Simulation summary

Formula	Symmetry	Case	Theory	Remark	Result
cubic Ti6IrBi	Pm-3, No. 200	-	r2SCAN meta-GGA	-	main component V$_{zz}$ of the EFG tensor at Ti -4.90 ×10²¹ V/m²; Ti-site field-gradient asymmetry parameter 0.08; Ti NQCC (absolute value) 29.2 MHz; highest NQR transition frequency for Ti 6.26 MHz
TiRu$_{2}$Ni	P4/mmm	-	HSE03	-	lowest ω$_{opt}$(Γ) (< 0 if imaginary) 130.2 cm-1
TiZn2	Fd-3m	-	r2SCAN meta-GGA	-	site-resolved magnetic moment (Ti) 1.05 μB
Ca$_{2}$PdZn	P4/mmm	-	r2SCAN meta-GGA	-	mean atomic volume 22.8 Å^3/atom
rock-salt magnesium selenide	-	-	r2SCAN meta-GGA	-	lattice contribution to the thermal conductivity along a at room temperature (Boltzmann transport, r2SCAN functional) 10.75 W/m·K; κ$_{L}$ along b at room temperature (r2SCAN, phonon BTE) 10.75 W/m·K; κ$_{L}$ along c at room temperature (r2SCAN-BTE) 10.75 W/m·K; r2SCAN BTE mean free path Λ$_{50}$ at 50% thermal conductivity accumulation at room temperature 86.9 nm; κ$_{L}$ (avg., isotopically pure, 300 K, r2SCAN-BTE) 11.12 W/m·K; 4-phonon to total scattering rate ratio for heat-carrying modes (phonon BTE, r2SCAN, 300 K) 20.4 %
RbTe$_{3}$	C2/m	-	HSE06 hybrid DFT	-	computed energy gap 0.32 eV
amorphous Ga$_{0.19}$Si$_{0.11}$Te$_{0.51}$Se$_{0.19}$	-	-	r2SCAN+rVV10	a learned potential made the glass	phonon heat capacity C$_{v}$(100 K) in the harmonic approximation 0.185 J/g·K; phonon heat capacity C$_{v}$(150 K) in the harmonic approximation 0.215 J/g·K; phonon heat capacity C$_{v}$(200 K) in the harmonic approximation 0.231 J/g·K; phonon heat capacity C$_{v}$(250 K) in the harmonic approximation 0.239 J/g·K; phonon heat capacity C$_{v}$(300 K) in the harmonic approximation 0.245 J/g·K; phonon heat capacity C$_{v}$(400 K) in the harmonic approximation 0.251 J/g·K
Ti3Ni4Zn2	P-3m1	-	r2SCAN meta-GGA	-	Ti 3d contribution to N(E$_{F}$) in states per eV per Ti atom 0.98; Ni 3d contribution to N(E$_{F}$) in states per eV per Ni atom 0.59; Zn 3d contribution to N(E$_{F}$) in states per eV per Zn atom 0.011
Tl$_{2}$Ag$_{2}$MnO$_{6}$	C2/m	-	r2SCAN meta-GGA	-	number of 3d electrons per manganese atom in filled states 4.8; centre of gravity of the occupied Mn 3d states with respect to the top of the valence band -3.82 eV; number of 2p electrons per oxygen atom in filled states 4.9; centre of gravity of the occupied O 2p states with respect to the top of the valence band -3.34 eV
CuMn4AlSe8	F-43m	-	r2SCAN meta-GGA	-	mean onsite force constant of the copper atoms 71 N/m; mean onsite force constant of the manganese atoms 106 N/m; mean onsite force constant of the aluminum atoms 136 N/m; mean onsite force constant of the selenium atoms 100 N/m
MgMn$_{4}$O$_{4}$F$_{6}$	P1	-	r2SCAN+U	-	K/G 2.44; compressional wave velocity 6.01 km s⁻¹; transverse wave speed c$_{T}$ 3.09 km s⁻¹; average sound velocity 3.46 km s⁻¹; Θ$_{D}$ 457 K; κ$_{min}$ 1.3 W/m·K
ordered Cd$_{0.5}$Zn$_{0.5}$Te	P$\bar{4}$m2	Te self-interstitial	r2SCAN+rVV10 with HSE06 band edges	-	emission linewidth at room temperature for electron capture by the +1 charge state 0.22 eV
Ba$_{3}$Ir$_{2}$Zn	P2$_{1}$/c	-	r2SCAN meta-GGA	-	nearest-neighbour bond length d(Ir–Zn) 2.47 Å; nearest-neighbour bond length d(Ba–Ir) 2.98 Å
MgNiB4	Cmmm	-	r2SCAN meta-GGA	-	Drude plasma energy ħΩ_p 3.75 eV; Fermi velocity v$_{F}$ (rms) 3.94 ×10⁵ m/s; bulk resistivity × electron mean free path 15.3 ×10⁻¹⁶ Ω m²; minimum plasma frequency 2.72 eV; Drude plasma energy (maximum over directions) 4.32 eV; ρ × λ (best axis) 11.7 ×10⁻¹⁶ Ω m²
GaSe$_{2}$	P$\bar{1}$	2D form, 2 layers	rVV10	-	surface electron affinity (EA) 4.39 eV
Mg$_{2}$Rh	I4/mmm	-	r2SCAN meta-GGA	-	electronic DOS at the Fermi energy 0.30 per eV per atom
RuCo$_{2}$Ni$_{2}$Al$_{5}$	R3m	-	GGA-PBEsol	-	total magnetic moment per atom 0.13 μ_B/atom
Ca4AuSn3	P4/mmm	(001) surface, ending in half a plane of Ca over Sn, Ca and Sn	r2SCAN meta-GGA	-	work function Φ 1.70 eV
ZrB$_{12}$/4H-SiC (000$\bar{1}$) Schottky contact	-	-	r2SCAN meta-GGA	-	interfacial energy 1.37 J m-2
C$_{9}$H$_{20}$Br$_{5}$N	I$\bar{4}$	-	r2SCAN+rVV10	-	number of 2p electrons per carbon atom in filled states 3.0; centre of gravity of the occupied C 2p states with respect to the top of the valence band -4.88 eV; number of 1s electrons per hydrogen atom in filled states 0.7; centre of gravity of the occupied H 1s states with respect to the top of the valence band -5.21 eV; number of 2p electrons per nitrogen atom in filled states 3.1; centre of gravity of the occupied N 2p states with respect to the top of the valence band -7.02 eV
ordered MgSe$_{0.8}$S$_{0.2}$	Immm	N-for-Se substitution, site 4j at 0.5 0 0.3	r2SCAN with HSE06 band edges	further charges may be stable	transition level ε(0/1-) measured from the VBM 0.18 eV; transition level ε(0/1-) measured down from the CBM 2.52 eV
BaAg$_{3}$In$_{4}$	P4/mmm	-	r2SCAN meta-GGA	-	average QTAIM atomic volume of Ba 28.5 Å³; average QTAIM atomic volume of Ag 25.2 Å³; average QTAIM atomic volume of In 25.5 Å³
La2RhPdAu	P21/m	-	r2SCAN meta-GGA	-	number of 5d electrons per lanthanum atom in filled states 2.0; normalized first moment of the occupied La 5d projected density of states about E$_{F}$ -2.49 eV; number of 4f electrons per lanthanum atom in filled states 0.2; normalized first moment of the occupied La 4f projected density of states about E$_{F}$ -2.19 eV; number of 4d electrons per rhodium atom in filled states 8.3; normalized first moment of the occupied Rh 4d projected density of states about E$_{F}$ -2.48 eV
Nd$_{3}$AgSiSe$_{7}$	P6$_{3}$	-	HSE06 hybrid DFT	4f levels left out	computed minimum direct band gap 2.38 eV